Simulation summary

full-Heusler Pd<sub>2</sub>HfGa; revPBE+D3; E<sub>form</sub> -0.74 eV atom⁻¹
monoclinic Ba<sub>4</sub>Sb<sub>3</sub>AsO<sub>14</sub> (space group C2/m, no. 12); r2SCAN+D3(BJ); conduction-band effective mass 0.34 m_0
orthorhombic Sc<sub>3</sub>BC<sub>3</sub> (space group Cmcm, no. 63); DFT (r2SCAN); mean atomic volume 12.3 Å³/atom
ThMg16Al12 (space group I-43m); Ziman's formula (on r2SCAN's electron-phonon coupling, with PBEsol's spin-orbit correction); d ln ρ<sub>e</sub>-ph/dT at T = 300 K (r2SCAN, SOC-corrected where applicable) 0.375 % per K
monoclinic Y<sub>6</sub>C<sub>2</sub>NSe<sub>3</sub> (space group C2/m, no. 12); DFT (r2SCAN); minimum Y–C interatomic distance 2.53 Å; minimum Y–N interatomic distance 2.53 Å; minimum Y–Se interatomic distance 2.90 Å
tetragonal LaAgNb<sub>2</sub>O<sub>7</sub> (space group I-4m2, no. 119); DFT (r2SCAN); longitudinal e<sub>max</sub> 0.55 C m⁻²; hydrostatic d coefficient magnitude 0.0 pC/N; highest thickness coupling coefficient k_t² 0.4 %
rhombohedral Pt<sub>3</sub>AlO<sub>8</sub> (space group R-3m, no. 166); r2SCAN+rVV10; exfoliation energy normalised by in-plane area 25.4 meV Å⁻²; exfoliation energy 68 meV per atom; exfoliation energy from a more stable stacking 26.8 meV Å⁻²; monolayer density of states at the Fermi level 0.21 per eV per atom
In0.5Ga0.5As/Al0.375Ga0.625As0.625Sb0.375 on InP(001); HSE06 + SOC; conduction band offset ΔE<sub>c</sub> (positive if lower in In<sub>0.5</sub>Ga<sub>0.5</sub>As) 0.713 eV; valence band offset ΔE<sub>v</sub> (positive if lower in Al<sub>0.375</sub>Ga<sub>0.625</sub>As<sub>0.625</sub>Sb<sub>0.375</sub>) -0.144 eV; theoretical energy gap of In<sub>0.5</sub>Ga<sub>0.5</sub>As 0.652 eV; theoretical energy gap of Al<sub>0.375</sub>Ga<sub>0.625</sub>As<sub>0.625</sub>Sb<sub>0.375</sub> 1.22 eV